{"compound": "TiCrAs", "space_group": "#189", "method": "r2SCAN", "shear modulus G [GPa]": 74, "elastic modulus (E) [GPa]": 183}
{"compound": "Ca₇Rh₂Au₂", "space_group": "#44", "method": "r2SCAN", "shear modulus G [GPa]": 19.8, "elastic modulus (E) [GPa]": 51.5, "Poisson's ratio σ": 0.30, "mass per unit volume [g/cm³]": 5.01, "bulk modulus B [GPa]": 43.1, "A_U": 0.54}
{"compound": "La2Pt3Zn4Ga", "space_group": "P-4m2", "method": "r2SCAN", "shear modulus G [GPa]": 20.0, "elastic modulus (E) [GPa]": 56.6, "Poisson's ratio σ": 0.41, "mass per unit volume [g/cm³]": 10.3, "bulk modulus B [GPa]": 107, "A_U": 0.67}
{"compound": "V5P3N", "space_group": "P63/mcm", "method": "r2SCAN", "shear modulus G [GPa]": 102, "elastic modulus (E) [GPa]": 262}
{"compound": "MgPd₅Te", "space_group": "#123", "method": "r2SCAN", "shear modulus G [GPa]": 50, "elastic modulus (E) [GPa]": 133}
{"compound": "Zr₃N₂S", "space_group": "#194", "method": "r2SCAN", "shear modulus G [GPa]": 130, "elastic modulus (E) [GPa]": 323, "Poisson's ratio σ": 0.25, "mass per unit volume [g/cm³]": 6.68, "bulk modulus B [GPa]": 211, "A_U": 0.21}
{"compound": "La₂RuAuN", "space_group": "#123", "method": "r2SCAN", "shear modulus G [GPa]": 41.1, "elastic modulus (E) [GPa]": 110, "Poisson's ratio σ": 0.33, "mass per unit volume [g/cm³]": 9.17, "bulk modulus B [GPa]": 104, "A_U": 2.0}
{"compound": "AgZn₃", "space_group": "#25", "method": "r2SCAN", "shear modulus G [GPa]": 45.5, "elastic modulus (E) [GPa]": 119, "Poisson's ratio σ": 0.30, "mass per unit volume [g/cm³]": 8.50, "bulk modulus B [GPa]": 101, "A_U": 0.10}
{"compound": "Ba₃Mn₂TaO₉", "space_group": "#12", "method": "r2SCAN+U", "shear modulus G [GPa]": 100, "elastic modulus (E) [GPa]": 247, "Poisson's ratio σ": 0.23, "mass per unit volume [g/cm³]": 7.28, "bulk modulus B [GPa]": 151, "A_U": 0.33}
{"compound": "CsO2", "space_group": "C2/m", "experiment": "CsO2 (I4/mmm): density 3.77 g/cm³ (292 K, pycnometry in toluene)", "method": "r2SCAN", "shear modulus G [GPa]": 8.2, "elastic modulus (E) [GPa]": 21.7, "Poisson's ratio σ": 0.32, "mass per unit volume [g/cm³]": 3.88, "bulk modulus B [GPa]": 20.0, "A_U": 3.3}
{"compound": "Ni₂AuIn₂", "space_group": "#127", "method": "r2SCAN", "shear modulus G [GPa]": 31.5, "elastic modulus (E) [GPa]": 87.1, "Poisson's ratio σ": 0.38, "mass per unit volume [g/cm³]": 11.3, "bulk modulus B [GPa]": 116, "A_U": 3.6}
{"compound": "MgBeH4", "space_group": "I41/a", "method": "r2SCAN", "shear modulus G [GPa]": 33, "elastic modulus (E) [GPa]": 83}
{"compound": "lacunar spinel AlV₄S₈", "space_group": "#216", "method": "r2SCAN", "shear modulus G [GPa]": 49.3, "elastic modulus (E) [GPa]": 123, "Poisson's ratio σ": 0.25, "mass per unit volume [g/cm³]": 3.54, "bulk modulus B [GPa]": 81.5, "A_U": 0.13}
{"compound": "6H-perovskite Ba₃YRu₂O₉", "method": "r2SCAN", "shear modulus G [GPa]": 55.9, "elastic modulus (E) [GPa]": 147, "Poisson's ratio σ": 0.31, "mass per unit volume [g/cm³]": 6.43, "bulk modulus B [GPa]": 130, "A_U": 0.23}
{"compound": "Ta₂O₅", "space_group": "#139", "experiment": "Ta2O5 (amorphous): Young's modulus 140 GPa (500 nm thick deposited film, nanoindentation); Ta2O5 (phase not stated): shear modulus 58 GPa (effective C44 of textured sputtered film, surface acoustic waves)", "method": "r2SCAN+rVV10", "shear modulus G [GPa]": 22, "elastic modulus (E) [GPa]": 62}
{"compound": "CaIn₂SnO₆", "space_group": "#146", "method": "r2SCAN", "shear modulus G [GPa]": 65.2, "elastic modulus (E) [GPa]": 172, "Poisson's ratio σ": 0.32, "mass per unit volume [g/cm³]": 6.18, "bulk modulus B [GPa]": 156, "A_U": 0.18}
{"compound": "Y3Pd7Ga4", "space_group": "C2/m", "method": "r2SCAN", "shear modulus G [GPa]": 43.6, "elastic modulus (E) [GPa]": 117, "Poisson's ratio σ": 0.34, "mass per unit volume [g/cm³]": 8.64, "bulk modulus B [GPa]": 124, "A_U": 0.57}
{"compound": "NbCuGeSi", "space_group": "#129", "method": "r2SCAN", "shear modulus G [GPa]": 98.8, "elastic modulus (E) [GPa]": 247, "Poisson's ratio σ": 0.25, "mass per unit volume [g/cm³]": 7.33, "bulk modulus B [GPa]": 162, "A_U": 0.26}
{"compound": "AgPd₈Se₁₅", "space_group": "#146", "method": "r2SCAN+rVV10", "shear modulus G [GPa]": 21, "elastic modulus (E) [GPa]": 59}
{"compound": "NbPt₈", "space_group": "#139", "method": "r2SCAN", "shear modulus G [GPa]": 88.3, "elastic modulus (E) [GPa]": 239, "Poisson's ratio σ": 0.35, "mass per unit volume [g/cm³]": 19.8, "bulk modulus B [GPa]": 270, "A_U": 0.32}
{"compound": "Ba2Se3", "space_group": "C2/m", "method": "r2SCAN+rVV10", "shear modulus G [GPa]": 10, "elastic modulus (E) [GPa]": 27}
{"compound": "Pb₅ZrTi₄O₁₅", "space_group": "#35", "method": "r2SCAN", "shear modulus G [GPa]": 46, "elastic modulus (E) [GPa]": 117}
{"compound": "CrAsO4", "space_group": "Cmcm", "method": "r2SCAN+U", "shear modulus G [GPa]": 69.3, "elastic modulus (E) [GPa]": 173, "Poisson's ratio σ": 0.25, "mass per unit volume [g/cm³]": 4.75, "bulk modulus B [GPa]": 109, "A_U": 0.73}
{"compound": "Ba4SrB3N6", "space_group": "Im-3m", "method": "r2SCAN", "shear modulus G [GPa]": 28.5, "elastic modulus (E) [GPa]": 75.8, "Poisson's ratio σ": 0.33, "mass per unit volume [g/cm³]": 4.88, "bulk modulus B [GPa]": 74.7, "A_U": 0.02}
{"compound": "RuIrF₆", "space_group": "#149", "method": "r2SCAN", "shear modulus G [GPa]": 39.4, "elastic modulus (E) [GPa]": 106, "Poisson's ratio σ": 0.34, "mass per unit volume [g/cm³]": 7.15, "bulk modulus B [GPa]": 113, "A_U": 1.2}
{"compound": "CoNiGa₂", "space_group": "#123", "method": "r2SCAN", "shear modulus G [GPa]": 76.9, "elastic modulus (E) [GPa]": 201, "Poisson's ratio σ": 0.31, "mass per unit volume [g/cm³]": 8.98, "bulk modulus B [GPa]": 175, "A_U": 0.95}
{"compound": "Ta₅WRu₄", "space_group": "#123", "method": "r2SCAN", "shear modulus G [GPa]": 76.0, "elastic modulus (E) [GPa]": 208, "Poisson's ratio σ": 0.37, "mass per unit volume [g/cm³]": 15.5, "bulk modulus B [GPa]": 262, "A_U": 0.66}
{"compound": "RbVF4", "space_group": "Cmmm", "method": "r2SCAN+U", "shear modulus G [GPa]": 12.7, "elastic modulus (E) [GPa]": 35.4, "Poisson's ratio σ": 0.39, "mass per unit volume [g/cm³]": 3.61, "bulk modulus B [GPa]": 52.8, "A_U": 24}
{"compound": "InF", "space_group": "#57", "method": "r2SCAN+rVV10", "shear modulus G [GPa]": 9.6, "elastic modulus (E) [GPa]": 24.9, "Poisson's ratio σ": 0.30, "mass per unit volume [g/cm³]": 5.92, "bulk modulus B [GPa]": 20.4, "A_U": 4.7}
{"compound": "NdNiP", "space_group": "#194", "method": "r2SCAN", "shear modulus G [GPa]": 58.0, "elastic modulus (E) [GPa]": 150, "Poisson's ratio σ": 0.30, "mass per unit volume [g/cm³]": 7.09, "bulk modulus B [GPa]": 120, "A_U": 0.20}
{"compound": "As8Te9", "space_group": "R-3m", "method": "r2SCAN+rVV10", "shear modulus G [GPa]": 23.6, "elastic modulus (E) [GPa]": 58.7, "Poisson's ratio σ": 0.25, "mass per unit volume [g/cm³]": 6.28, "bulk modulus B [GPa]": 33.9, "A_U": 1.9}
{"compound": "W₅ReSi₁₂", "space_group": "#65", "method": "r2SCAN", "shear modulus G [GPa]": 193, "elastic modulus (E) [GPa]": 455}